First-principles data

Q: What does r2SCAN+rVV10 give for monolayer PtTeS stacked on monolayer HfSSe?
A: The binding energy per unit area is 14.6 meV Å⁻², the interfacial distance is 3.32 Å and the interfacial dipole shift is 0.106 eV.

Task: estimate the r2SCAN+rVV10 result for a film of orthorhombic ScGe (010) on cubic TiC (100).
Answer: interfacial work of separation 1.92 J/m2, shortest distance across the interface 2.01 Å and contact potential across the interface -1.66 eV

Q: What does r2SCAN with HSE06 band edges give for a film of crystalline NbZn on HfSiO4, with 2 O/nm² at the interface (remark: a learned potential made the glass; doubtful)?
A: The p-type barrier height is 4.317 eV.

Q: What does r2SCAN+SOC give for tetragonal Mg2HgCdSe4 (space group I-42m, #121)?
A: The undoped a-axis Seebeck coefficient at 900 K is -592 μV/K and the Seebeck tensor component Scc at 900 K without doping is -624 μV/K.

Q: What does r2SCAN give for monoclinic Ni4CuSb (space group C2/m, #12)?
A: The bandwidth of hyperbolic dispersion is 0.00 eV and the interband ε2 averaged over 800–2500 nm is 36.

Q: What does PET-MAD-S 1.6 (machine-learned potential) give for Zr2HfTiSi4 (space group Pm) (1 + 1 superlattice)?
A: The Voigt–Reuss–Hill shear modulus is 90.94 GPa, the Young's modulus (Voigt–Reuss–Hill average) is 222.5 GPa, the largest normal-mode wavenumber at the simulation cell's Brillouin-zone center is 411.7 1/cm, the ν (Hill average) is 0.223, the isotropic aggregate VP is 6.300 km/s and the vt (polycrystal) is 3.760 km/s.

Task: estimate the r2SCAN with HSE06 band edges result for an Al-on-Si substitution in wurtzite-stannite Cu2MgSiS4 (at the chemical potential limit most favorable to the defect).
Answer: formation energy in the 0 charge state with the Fermi level at the valence band maximum 1.26 eV and formation energy in the -1 charge state with the Fermi level at the valence band maximum 1.47 eV

Q: What does r2SCAN give for SrAm2(PO4)2 (space group R-3m)?
A: The net magnetization is 1.08 μB per atom.

Task: estimate the r2SCAN result for hexagonal DyCuSn (space group P63/mmc, #194).
Answer: cell volume per atom 21.6 Å3/atom

Q: What does r2SCAN give for tetragonal La2FeRuSi2 (space group P-4m2, #115)?
A: The g(EF) is 0.66 per eV per atom.

Task: estimate the r2SCAN result for monoclinic Li3MnV2Se6 (space group C2/m, #12).
Answer: V quadrupolar coupling constant CQ (absolute value) 4.06 MHz and highest nuclear quadrupole resonance frequency of vanadium 0.861 MHz

Task: estimate the r2SCAN with HSE06 band edges result for S vacancy in Na2Cu4S3 (space group C2/m) (site 4i at 0.35 0 0.46, in the growth that favours it most) (remark: further charges may be stable).
Answer: formation energy ΔEf with the Fermi level at the center of the bandgap 1.60 eV

Q: What does r2SCAN with HSE06 band edges give for a P-on-Si substitution in monoclinic Y2SiO5 (space group P21/c, #14) (at the chemical potential limit most favorable to the defect) (remark: further charges may be stable)?
A: The formation energy ΔEf with the Fermi level at the center of the bandgap is -0.45 eV.

Task: estimate the PET-OMAD-S (machine-learned potential) result for a Zn-on-Al substitution (site 2 of 3) in monoclinic In2Al3P5 (space group Cm, #8) (1/9 substitution).
Answer: substitutional energy 1.11 eV

Q: What does r2SCAN give for tetragonal TiPd3Be2 (space group P4/mmm, #123)?
A: The optical reflectivity R at 450 nm is 50 %, the optical reflectivity R at 550 nm is 53 %, the optical reflectivity R at 633 nm is 59 % and the optical reflectivity R at 650 nm is 60 %.

Task: estimate the G0W0 from HSE06 result for orthorhombic AlSiCN (space group Pmn21, #31).
Answer: minimum direct G0W0 band gap (HSE06 starting point) 5.58 eV and excess of the smallest direct quasiparticle bandgap over the fundamental one in one-shot GW from HSE06 0.80 eV